Compound  Symmetry  System  Functional  Remark  Result
ZrNiAs  No. 62  -  r2SCAN  -  mean Bader basin volume (Zr) 14.1 Å³; mean Bader basin volume (Ni) 13.0 Å³; mean Bader basin volume (As) 18.9 Å³
SrHfF6  No. 166  constrained to the SrTiF6 lattice  r2SCAN0  -  calculated smallest direct gap 10.55 eV
Mn2CoGa  Imm2  at 600 K  r2SCAN  metallic, and in good metals electrons carry most of the heat; the lattice part leaves out scattering by electrons, so may be too high  lattice thermal conductivity 7.0 W/(m K); isotopically pure lattice thermal conductivity 7.0 W/(m K); lattice thermal conductivity in 100 nm grains 6.1 W/(m K); lattice thermal diffusivity 2.3 mm²/s; isochoric heat capacity 3.10 MJ/(m³ K); heat capacity weighted anharmonic linewidth percent of frequency 1.7
TaRu3  No. 187  -  PBEsol+SOC  -  plasma energy 6.0 eV; root mean square Fermi speed 0.48 ×10⁶ m/s; coupling weighted logarithmic mean phonon energy 16 meV; coupling weighted root mean square phonon energy 19 meV; lambda times mean square phonon energy 240 meV²; phonon energy below which half of lambda lies 18 meV
LaYMg6  No. 166  (01-18) face  RPBE  -  adsorption energy of H by RPBE -0.47 eV
Be4P2S  P42/nmc  (100) surface  r2SCAN+rVV10  -  surface energy 0.99 J/m2
LaSe (100) (Fm-3m)/CsPbBr3 (100) (Pm-3m) junction  -  -  r2SCAN+rVV10  -  shortest distance across 2.99 Å
NiZn2Al6  No. 189  -  OFR2  -  density of states within about 0.2 eV of the Fermi level 0.294 states/eV per atom
Te5S  No. 5  (201) face  r2SCAN  -  surface energy 0.14 J/m2
Ba3Th2ZrAs6  No. 12  -  r2SCAN+rVV10  -  energy above hull 21 meV/atom; cohesive energy 5.13 eV/atom; density 6.53 g/cm³; formation energy with spin-orbit coupling -1.488 eV/atom
Ga4SnSb2Te  I-42m  -  r2SCAN  -  lowest optical phonon at the zone centre (negative if imaginary) 54.91 cm⁻¹; mean lattice thermal conductivity at 300 K 13.55 W/(m K); lattice thermal conductivity across the c axis at 300 K 13.93 W/(m K); mean lattice thermal conductivity at 300 K with a single isotope of each element 13.84 W/(m K)
chalcopyrite In0.5Ga0.5P  No. 122  -  r2SCAN  -  field gradient Vzz (In) 1.97 ×10²¹ V/m²; field gradient's asymmetry (In) 0.00; quadrupole coupling size (In) 36.7 MHz; highest NQR line (In) 6.12 MHz; field gradient Vzz (Ga) -0.65 ×10²¹ V/m²; field gradient's asymmetry (Ga) 0.00